DFT results

| Crystal | Symmetry | Functional | Remark | Result |
|---|---|---|---|---|
| C2GeSi | P-4m2, tetragonal | WC | - | unit cell volume 44.44 Å³; number of formula units Z 1 |
| As4Mg3Sb2 | R-3m, rhombohedral | r²SCAN+rVV10 | - | unit cell volume (hexagonal axes) 2551 Å³; number of atoms in the cell 108; volume per atom 23.62 Å³ |
| Ga2LuRu | P21/m, monoclinic | r2SCAN | - | unit cell volume 138.3 Å³; number of formula units Z 2 |
| CsK2Sc(PO4)2 | P-3m1 | r2SCAN | - | unit cell volume 206.2 Å³; number of formula units Z 1; volume per atom 14.73 Å³ |
| NiSe6SnY2 | C2/m, monoclinic | r²SCAN+rVV10 | - | unit cell volume 501.0 Å³; number of formula units Z 2 |
| double perovskite Nd2NiO6Ru | - | PBE+U | - | unit cell volume 245.4 Å³; number of formula units Z 2; volume per atom 12.27 Å³ |
| BaRa3 | P63/mmc, hexagonal | r2SCAN | - | unit cell volume (Z = 2) 571.4 Å³ |
| Ti2ZnGa3 | Cmmm | r2SCAN | - | unit cell volume 182.1 Å³; number of formula units Z 2 |
| FH4P | P-43m, cubic | LDA | - | unit cell volume 47.90 Å³; number of atoms in the cell 6 |
| Al5Ni2RhRu2 | R-3m, rhombohedral | PBEsol | - | unit cell volume (hexagonal axes, 30 atoms) 378.5 Å³ |
| EuGaO3 | C2/m, monoclinic | SevenNet-l3i5 (machine-learned potential) | - | unit cell volume (20 atoms) 289.2 Å³ |
| Ni7Ta | P-6m2, hexagonal | LDA | - | unit cell volume 86.77 Å³; number of formula units Z 1 |
| CuO2Sn | P4mm, tetragonal | vdW-DF-C09 | doubtful: it relaxed to a cell whose proportions differ from the given one's by over 8% | unit cell volume (Z = 1) 56.76 Å³; volume per atom 14.19 Å³ |
| SeZn | P6422, hexagonal | PBE | - | unit cell volume 128.1 Å³; number of atoms in the cell 6 |
| NaSi2W | P21/m, monoclinic | r2SCAN | - | unit cell volume (Z = 20) 1602 Å³ |
| InNa2S3ScSe | Pm, monoclinic | r²SCAN+SOC | - | unit cell volume 170.7 Å³; number of formula units Z 1; volume per atom 21.33 Å³ |